* amorphous MgAl2O4, O vacancy, mean over sites: HSE (remark: this method missed its lab check; a learned potential made the glass; only 3 of 6 sites gave a value; often inside a band) vertical trap level above the valence band edge for q = -1 → -2 6.29 eV, vertical transition level (-1 → -2), depth below the conduction band minimum -1.04 eV
* a-N57.14Si42.86, platinum replacing silicon, site average: HSE (remark: this method missed its lab check in oxides; a learned potential made the glass) vertical trap level above the valence band edge for q = -3 → -2 1.95 eV, vertical transition level (-3 → -2), depth below the conduction band minimum 2.25 eV
* a-La18.18Hf18.18O63.64 (at.%), oxygen vacancy defect, site average: HSE (remark: this method missed its lab check; a learned potential made the glass) vertical trap level above the valence band edge for q = 0 → +1 3.18 eV, vertical transition level (0 → +1), depth below the conduction band minimum 2.15 eV, vertical trap level above the valence band edge for q = -1 → 0 3.72 eV, vertical transition level (-1 → 0), depth below the conduction band minimum 1.60 eV, vertical trap level above the valence band edge for q = -2 → -1 4.23 eV, vertical transition level (-2 → -1), depth below the conduction band minimum 1.13 eV
* a-Hf18.18Si18.18N18.18O45.45 (at.%), platinum replacing silicon, site average: HSE (remark: this method missed its lab check in oxides; a learned potential made the glass; only 3 of 6 sites gave a value) vertical trap level above the valence band edge for q = 0 → +1 0.21 eV, vertical transition level (0 → +1), depth below the conduction band minimum 4.26 eV
* a-Al25Hf12.5O62.5 (at.%), ruthenium replacing aluminum, site average: HSE (remark: this method missed its lab check; a learned potential made the glass) vertical trap level above the valence band edge for q = +3 → +2 1.54 eV, vertical transition level (+3 → +2), depth below the conduction band minimum 4.18 eV, vertical trap level above the valence band edge for q = +2 → +1 2.39 eV, vertical transition level (+2 → +1), depth below the conduction band minimum 3.34 eV, vertical trap level above the valence band edge for q = +1 → +2 0.35 eV, vertical transition level (+1 → +2), depth below the conduction band minimum 5.38 eV
* amorphous Ta2O5, C on O's site, mean over sites: HSE (remark: this method missed its lab check; a learned potential made the glass; only 3 of 6 sites gave a value) vertical trap level above the valence band edge for q = +2 → +1 4.41 eV, vertical transition level (+2 → +1), depth below the conduction band minimum 0.52 eV
* a-Si33.33O66.67 (at.%), tellurium replacing silicon, site average: HSE (remark: this method missed its lab check; a learned potential made the glass; HSE06 spreads holes too much in silica; often inside a band) vertical trap level above the valence band edge for q = 0 → -1 7.44 eV, vertical transition level (0 → -1), depth below the conduction band minimum 0.05 eV
* amorphous GeO2, Ta on Ge's site, mean over sites: HSE (remark: this method missed its lab check; a learned potential made the glass; only 2 of 6 sites gave a value) vertical trap level above the valence band edge for q = 0 → +1 3.65 eV, vertical transition level (0 → +1), depth below the conduction band minimum 1.65 eV, vertical trap level above the valence band edge for q = -1 → 0 1.76 eV, vertical transition level (-1 → 0), depth below the conduction band minimum 3.54 eV
* amorphous La2Si2O7, O vacancy, mean over sites: HSE (remark: this method missed its lab check; a learned potential made the glass) vertical trap level above the valence band edge for q = -1 → 0 3.78 eV, vertical transition level (-1 → 0), depth below the conduction band minimum 2.06 eV, vertical trap level above the valence band edge for q = -2 → -1 3.40 eV, vertical transition level (-2 → -1), depth below the conduction band minimum 2.44 eV
* a-W25O75 (at.%), cerium replacing tungsten, site average: HSE (remark: this method missed its lab check; a learned potential made the glass; only 2 of 6 sites gave a value) vertical trap level above the valence band edge for q = -1 → 0 1.06 eV, vertical transition level (-1 → 0), depth below the conduction band minimum 2.67 eV
* a-Si40N40O20 (at.%), thallium replacing silicon, site average: HSE (remark: this method missed its lab check in oxides; a learned potential made the glass; often inside a band) vertical trap level above the valence band edge for q = -1 → -2 5.31 eV, vertical transition level (-1 → -2), depth below the conduction band minimum -0.60 eV
* amorphous La2O3, Ca on La's site, mean over sites: HSE (remark: this method missed its lab check; a learned potential made the glass) vertical trap level above the valence band edge for q = 0 → -1 2.35 eV, vertical transition level (0 → -1), depth below the conduction band minimum 2.43 eV
* a-Al40O60 (at.%), cerium replacing aluminum, site average: HSE (remark: this method missed its lab check; a learned potential made the glass; only 2 of 6 sites gave a value) vertical trap level above the valence band edge for q = -1 → 0 3.95 eV, vertical transition level (-1 → 0), depth below the conduction band minimum 1.48 eV
* a-Zr33.33O66.67 (at.%), iron replacing zirconium, site average: HSE (remark: this method missed its lab check; a learned potential made the glass) vertical trap level above the valence band edge for q = 0 → -1 2.38 eV, vertical transition level (0 → -1), depth below the conduction band minimum 2.83 eV, vertical trap level above the valence band edge for q = -1 → 0 0.17 eV, vertical transition level (-1 → 0), depth below the conduction band minimum 5.02 eV
* a-Hf33.33O66.67 (at.%), holes trapped by the film itself, site average: HSE (remark: this method missed its lab check; a learned potential made the glass) vertical trap level above the valence band edge for q = +1 → 0 2.80 eV, vertical transition level (+1 → 0), depth below the conduction band minimum 2.82 eV
* non-crystalline InGaZnO (atomic ratio In:Ga:Zn:O = 14.3:14.3:14.3:57.1), Re_{Ga} defect, site-to-site average: HSE (remark: this method missed its lab check; a learned potential made the glass; often inside a band) vertical trap level above the valence band edge for q = +3 → +2 2.77 eV, vertical transition level (+3 → +2), depth below the conduction band minimum -0.08 eV
* a-Y40O60 (at.%), gallium replacing yttrium, site average: HSE (remark: this method missed its lab check; a learned potential made the glass; only 1 of 6 sites gave a value) vertical trap level above the valence band edge for q = +1 → 0 2.30 eV, vertical transition level (+1 → 0), depth below the conduction band minimum 2.71 eV
* amorphous TiO2, interstitial O, mean over sites: HSE (remark: this method missed its lab check; a learned potential made the glass; only 1 of 6 sites gave a value) vertical trap level above the valence band edge for q = -1 → 0 0.01 eV, vertical transition level (-1 → 0), depth below the conduction band minimum 4.26 eV
* a-La20Al20O60 (at.%), iron replacing aluminum, site average: HSE (remark: this method missed its lab check; a learned potential made the glass) vertical trap level above the valence band edge for q = +1 → 0 2.37 eV, vertical transition level (+1 → 0), depth below the conduction band minimum 2.90 eV, vertical trap level above the valence band edge for q = 0 → -1 4.67 eV, vertical transition level (0 → -1), depth below the conduction band minimum 0.60 eV, vertical trap level above the valence band edge for q = -1 → 0 1.80 eV, vertical transition level (-1 → 0), depth below the conduction band minimum 3.47 eV
* a-Zr18.18Al18.18O63.64 (at.%), electrons trapped by the film itself, site average: HSE (remark: this method missed its lab check; a learned potential made the glass) vertical trap level above the valence band edge for q = -1 → 0 3.54 eV, vertical transition level (-1 → 0), depth below the conduction band minimum 1.73 eV, vertical trap level above the valence band edge for q = -2 → -1 3.94 eV, vertical transition level (-2 → -1), depth below the conduction band minimum 1.33 eV
* amorphous Al3O3N, C on O's site, mean over sites: HSE (remark: this method missed its lab check in oxides; a learned potential made the glass; often inside a band) vertical trap level above the valence band edge for q = +1 → +2 0.03 eV, vertical transition level (+1 → +2), depth below the conduction band minimum 4.54 eV, vertical trap level above the valence band edge for q = -1 → -2 4.56 eV, vertical transition level (-1 → -2), depth below the conduction band minimum 0.01 eV
* a-Al50N50 (at.%), aluminum vacancy defect, site average: HSE (remark: this method missed its lab check in oxides; a learned potential made the glass; only 2 of 6 sites gave a value) vertical trap level above the valence band edge for q = -1 → -2 2.14 eV, vertical transition level (-1 → -2), depth below the conduction band minimum 1.46 eV